Computed values

[hybrid DFT (HSE06)] tetragonal Cs2TlCl5 in I4mm, tetragonal, uniaxially strained by -1.5% along [110]: cell parameter a = 7.891 Å, cell parameter along the c axis = 9.910 Å, density = 3.486 g/cm3, avg. NN distance r_NN = 2.796 Å, minimum first-shell distance around Cl = 2.455 Å, distance from Cl to its farthest first-shell neighbor = 2.568 Å
[r2SCAN+rVV10] trigonal RbTlThCl6 in P-31c, trigonal: energy above the convex hull = 88 meV per atom, cohesive energy E_c = 4.13 eV/atom, density = 3.85 g/cm3, formation enthalpy with spin-orbit coupling = -2.172 eV/atom
[PBEsol + spin-orbit coupling] tetragonal Ba2TaO4 in I4/mmm, tetragonal: superconducting energy gap = 0.033 meV, London penetration depth λ_L = 71 nm, coherence length ξ = 2200 nm, γ (with electron-phonon mass enhancement) = 6.3 mJ/(K² mol of formula units), spin-summed density of states at the Fermi energy = 0.28 per eV per atom, Drude plasma frequency = 3.3 eV
[r2SCAN+rVV10] hexagonal NH4MgBr3 in P6_3, hexagonal: energy above the convex hull = 8 meV per atom, cohesive energy E_c = 3.23 eV/atom, density = 3.03 g/cm3
[DFT (r2SCAN)] trigonal LiAgTcCl6 in P-31c, trigonal: Θ_CW = -37 K
[DFT (r2SCAN)] tetragonal Mg in I4/mmm, tetragonal: formation energy = 0.03 eV/atom
[hybrid DFT (HSE06)] monoclinic Rb4H2ClF in P2/m, monoclinic: computed band gap = 4.25 eV
[MS-PBEl] GaCl in Cmcm: computed band gap = 0.41 eV
[HSEsol] triclinic Hf4AsN4Te in P-1, triclinic: volume per atom = 17.6 Å^3/atom
[r2SCAN + spin-orbit coupling] cubic Pt3Bi2S2 in I2_13, cubic (remark: The undoped crystal's own electrons and holes change the coefficient by 10 μV/K or more up to 10²¹ per cm³ at 300 K, up to 10²¹ at 600 K and up to 10²¹ at 900 K, and the second set's often at heavier doping and lower temperature too. Those values, of which some even have their sign reversed, hang on the overlap, and on giving electrons and holes the same relaxation time. r2SCAN can close a real gap): S (undoped, 300 K) = -11 μV/K, S (undoped, 600 K) = -14 μV/K, S (undoped, 900 K) = -13 μV/K
[r2SCAN with HSE06 band edges] tungsten diphosphide/4H-SiC(0001) stack (remark: this method failed its lab check): n-type SBH = 1.35 eV, p-type SBH = 1.78 eV
[DFT (r2SCAN)] monoclinic SrSiP2 in C2/c, monoclinic: band-gap shift per unit pressure = -28.8 meV/GPa, computed change in band gap per unit volumetric strain = 1.72 eV, computed volume deformation potential of the minimum direct band gap = 1.72 eV, incompressibility K = 59.7 GPa